DFT results

Formula; Space group; Case; Theory; Remark; Result; experiment
wurtzite InAs; P6_3mc; -; r2SCAN+rVV10; -; "arithmetic mean of the phonon frequencies 147 cm^-1; first-moment Debye temperature 281 K; maximum phonon gap width Δω_max 25 cm^-1; ZPVE 27.3 meV atom⁻¹; specific heat at constant volume at 298 K 0.250 kJ/(kg K)"; InAs (F-43m): Debye temperature 249 K (bulk value)
tetragonal V-W-Fe compound V4WFe5; P4/mmm; -; DFT (r2SCAN); -; "unscreened intraband plasma energy 4.21 eV; unscreened plasma energy (minimum over polarisation directions) 3.28 eV; lowest plasmon energy 16.38 eV; absorptance averaged over the solar spectrum in the opaque limit 41 %; visible light transmittance of a 10 nm film 25 %; bandwidth of hyperbolic dispersion 0.00 eV"; -
rhombohedral barium zirconium oxide (Ba2Zr7O16); R-3; Ba-site Dy, Δμ at the growth limit of lowest defect ΔH_f; r2SCAN with HSE06 band edges; -; formation energy (E_F = E_g/2) -1.83 eV; -
hexagonal Sr-Pd-In compound SrPdIn; P-6m2; -; vdW-DF3-opt1; -; "DOS within ~0.2 eV of E_F 0.663 states/eV per atom; Fermi velocity averaged over the Fermi surface 5.574 10⁵ m/s"; -
PdAuZnIn; F-43m; -; DFT (r2SCAN); -; "unscreened intraband plasma energy 8.49 eV; lowest plasmon energy 11.14 eV; localised surface plasmon Q factor (−ε_1/ε_2) for 633 nm light 1.3; absorptance averaged over the solar spectrum in the opaque limit 24 %; visible light transmittance of a 10 nm film 45 %; average imaginary part of the interband relative permittivity (800–2500 nm) 4.7"; -
trigonal AgScPo2; P-3m1; -; r2SCAN+rVV10; -; "one-dimensional rms displacement of Sc atoms at 298 K 0.117 angstrom; one-dimensional rms displacement of Ag atoms at 298 K 0.164 angstrom; one-dimensional rms displacement of Po atoms at 298 K 0.108 angstrom"; -
4H-SiC; -; Si-site P adjacent to interstitial H; hybrid DFT (HSE06); -; "E_bind for P_Si (q = +1) + H_i (q = +1) ⇌ (P_Si–H_i) (q = +2) (positive if bound) -0.40 eV; E_bind for P_Si (q = +1) + H_i (q = -1) ⇌ (P_Si–H_i) (q = 0) (positive if bound) 0.45 eV"; -
cubic lanthanum sulfide (La2S3); Ia-3; -; r2SCAN+rVV10; -; "hydrostatic pressure coefficient of the energy gap -25.4 meV/GPa; calculated derivative of the band gap with respect to ln V 1.54 eV; calculated logarithmic volume derivative of the minimum direct bandgap 1.27 eV; modulus of hydrostatic compression 60.8 GPa"; -
C32H34Cl4O6W2; P-1; -; r2SCAN + SOC; -; "hole-band spin splitting 0.00 meV; spin-splitting parameter α of the valence band 0.00 eV Å; spin splitting Δ_CB 0.00 meV; spin-splitting parameter α of the conduction band 0.00 eV Å"; -
hexagonal Pt-In compound PtIn; P6_3/mmc; -; DFT (r2SCAN); -; "Im ε_inter at ħω = 3 eV 12; Im ε_inter at ħω = 5 eV 7.2"; -
Nb4Ru; R-3m; (0001) surface; DFT (r2SCAN); -; surface energy γ 2.5 J m⁻²; -
monoclinic Cs2Cu(SeO4)2·4H2O; P2_1/c; -; r2SCAN shifted to the HSE06 gap; -; "E_onset (direct absorption, α = 1/μm) 4.81 eV; calculated onset energy in excess of the band gap E_g 0.13 eV; E_onset (direct absorption, α = 10/μm) 6.25 eV; α_direct at λ = 589 nm 0.00 per μm; η_max of an ideal 0.5 μm thick solar cell (direct transitions only) 0.0 %"; -
monoclinic niobium oxide (Nb2O5); C2/m; -; hybrid DFT (HSE06); doubtful: it includes the strain energy of another functional's geometry; ΔE_f -2.7 eV per atom; Nb2O5 (phase not stated): formation enthalpy -1900 kJ/mol (298 K)
Co(10-11) [P6_3/mmc] on a BeF2(10-10) [P3_121] substrate; -; -; r2SCAN+rVV10; -; "minimum distance across the interface d_min 1.99 angstrom; interfacial dipole energy -0.706 eV"; -
triclinic C3H4LiN7O; P-1; -; r2SCAN+rVV10; -; specific heat at constant volume at 298 K 1.04 kJ/(kg K); -
BaSrBiNbO6; P222; -; DFT (r2SCAN); -; "m_e* (DOS) 1.1 m_0; N_C (300 K) 3e+19 cm⁻³; energy offset of the second conduction band from the first 0.01 eV; valence-band hole effective mass 0.70 m_0; m_h* (DOS) 0.76 m_0; effective density of states in the valence band at 300 K 1.7e+19 cm⁻³"; -